Q: What does r²SCAN with the coupling to phonons give for zirconium aluminum nitride (Zr2AlN) (#194)?
A: The γ (r2SCAN, with SOC correction if any) is 4.85 mJ/(mol K²).

Q: What does Eliashberg theory (on r²SCAN's linear response, with PBEsol's spin-orbit correction) give for the La-Sn compound La2Sn5 (#65)?
A: The γ (r2SCAN, with SOC correction if any) is 7.86 mJ/(mol K²), the Tc (anisotropic Eliashberg, r2SCAN, any SOC correction included) is 0.5 K, the electron-phonon mass enhancement parameter λ at the r2SCAN level, after any spin-orbit coupling correction is 0.48, the Tc from the isotropic Eliashberg equations using r2SCAN with any SOC correction applied is 0.4 K, the clean-limit λL (r2SCAN, SOC-corrected where applicable) is 83 nm and the coherence length ξ of the defect-free superconductor from r2SCAN, with any correction for spin-orbit interaction is 1141 nm.

Task: estimate the r²SCAN with the coupling to phonons result for Ti4Rh7Si6 (Im-3m).
Answer: γ (r2SCAN, with SOC correction if any) 17.43 mJ/(mol K²)

Task: estimate the r²SCAN with the coupling to phonons result for scandium zirconium nitride (ScZrN2) (#166).
Answer: γ (r2SCAN, with SOC correction if any) 3.53 mJ/(mol K²)

Task: estimate the r²SCAN with the coupling to phonons result for Sc2 Se1 Si1 (#63).
Answer: γ (r2SCAN, with SOC correction if any) 5.28 mJ/(mol K²)

Task: estimate the r²SCAN with the coupling to phonons result for Ni3Sn-type LaAl3 (P63/mmc).
Answer: γ (r2SCAN, with SOC correction if any) 4.29 mJ/(mol K²)

Task: estimate the r²SCAN with the coupling to phonons result for Nb4CoGe (P4/mcc).
Answer: γ (r2SCAN, with SOC correction if any) 18.76 mJ/(mol K²)

Task: estimate the r²SCAN with the coupling to phonons result for the La-Mg-Cu compound LaMg4Cu (#189).
Answer: γ (r2SCAN, with SOC correction if any) 11.73 mJ/(mol K²)

Task: estimate the r²SCAN with the coupling to phonons result for yttrium zirconium nitride (YZr4N4) (#12) (spin-orbit: if heavy).
Answer: γ (r2SCAN, with SOC correction if any) 16.38 mJ/(mol K²)

Task: estimate the r²SCAN with the coupling to phonons result for niobium beryllium silicide (Nb5BeSi2) (#140) (spin-orbit: if heavy).
Answer: γ (r2SCAN, with SOC correction if any) 23.92 mJ/(mol K²)

Q: What does r²SCAN with the coupling to phonons give for the Ag-Cd compound Ag7Cd (#225)?
A: The γ (r2SCAN, with SOC correction if any) is 5.69 mJ/(mol K²).

Q: What does Eliashberg theory (on r²SCAN's linear response, with PBEsol's spin-orbit correction) give for hafnium nitride (Hf5N4) (#166)?
A: The γ (r2SCAN, with SOC correction if any) is 19.91 mJ/(mol K²), the Tc (anisotropic Eliashberg, r2SCAN, any SOC correction included) is 10.9 K, the electron-phonon coupling constant λ is 0.97, the Tc from the isotropic Eliashberg equations using r2SCAN with any SOC correction applied is 10.4 K, the relative spread of the superconducting gap over the Fermi surface (r2SCAN, with any SOC correction) is 33 % and the clean-limit λL (r2SCAN, SOC-corrected where applicable) is 81 nm.

Task: estimate the r²SCAN with the coupling to phonons result for CsCl-type CuBe (spin-orbit: if heavy).
Answer: γ (r2SCAN, with SOC correction if any) 1.46 mJ/(mol K²)

Task: estimate the r²SCAN with the coupling to phonons result for scandium ruthenium silicide (Sc2RuSi2) (#12).
Answer: γ (r2SCAN, with SOC correction if any) 10.31 mJ/(mol K²)

Task: estimate the r²SCAN with the coupling to phonons result for magnesium niobium cobalt boride (MgNbCoB6) (#51) (spin-orbit: if heavy).
Answer: γ (r2SCAN, with SOC correction if any) 7.94 mJ/(mol K²)